First-principles data

formula; space group; theory; result
AuBiBr4; Cmmm; PBE+D3(BJ); "cell volume 391.9 Å³; number of formula units Z 2; volume per atom 32.66 Å³"
scandium phosphate; Cmcm; SevenNet-l3i5 (machine-learned potential); cell volume (24 atoms) 293.8 Å³
CaHfNb2O8; I-4m2; PBEsol; "cell volume 324.8 Å³; number of atoms in the cell 24; volume per atom 13.53 Å³"
Sc4Co2Au; R-3m; PBEsol; "cell volume (hexagonal axes) 367.2 Å³; number of formula units Z 3; volume per atom 17.49 Å³"
Re3PtS4Te4; R3m; PBEsol; cell volume (hexagonal axes, Z = 3) 818.5 Å³
K3Na3Bi7Te14; Pm; r²SCAN+rVV10; "cell volume 1867 Å³; number of atoms in the cell 54; volume per atom 34.57 Å³"
Nb2Co2Pd; P4/mbm; r2SCAN; "cell volume 142.5 Å³; number of atoms in the cell 10"
Na4TlCl5; Immm; r²SCAN+rVV10; "cell volume 482.0 Å³; number of atoms in the cell 20; volume per atom 24.10 Å³"
2H-gold; -; PET-MAD-S 1.6 (machine-learned potential); "cell volume (2 atoms) 35.74 Å³; volume per atom 17.87 Å³"
SnGeTe2; P4/mmm; r2SCAN; "cell volume 118.1 Å³; number of formula units Z 1"
LaCu2Zn2; I4/mmm; r2SCAN; cell volume (10 atoms) 181.5 Å³
K2Ag2IrO4; C2/m; r2SCAN; "cell volume 363.6 Å³; number of formula units Z 2"
ordered TlTe0.5S1.5; Pnma; r2SCAN; "cell volume 690.0 Å³; number of atoms in the cell 24; volume per atom 28.75 Å³"
GdTaO4; P2/c; PBEsol; "cell volume 149.5 Å³; number of atoms in the cell 12; volume per atom 12.46 Å³"
CuAl2AsTe2; I-4m2; PET-OMat-S (machine-learned potential); cell volume (12 atoms) 316.9 Å³
Sn3MoS8; P-6m2; r²SCAN+D3(BJ); "cell volume 256.3 Å³; number of atoms in the cell 12"